Simulation summary

* Sr4Pt2Au [R-3m]: r2SCAN meta-GGA (remark: metallic, and in good metals electrons carry most of the heat) bulk-to-shear modulus ratio 2.43, longitudinal wave velocity 2.91 km/s, shear-wave speed c_s 1.50 km/s, Debye sound velocity v_D 1.68 km/s, Debye temperature 163 K, lower limit of lattice thermal conductivity 0.35 W/m·K
* LaUPu2O8 [Pmmm]: r2SCAN meta-GGA U spin moment magnitude (with SOC) 0.67 μB, Pu spin moment magnitude (with SOC) 3.56 μB, total spin mag. moment incl. SO coupling 8.62 μB per formula unit
* MoTlOF2 [P4/mmm]: SevenNet-l3i5 (machine-learned potential) average volume per atom 16.2 Å^3/atom
* PbZrO3 [I4/mcm]: r2SCAN meta-GGA m*_DOS (electrons) 0.55 m0, effective density of states in the conduction band at 300 K 1e+19 cm^-3, E_CB2 − E_CB1 1.04 eV, m_h* 0.84 m0, density of states effective mass of holes 0.85 m0, 300 K effective density of valence-band states N_V 2e+19 cm^-3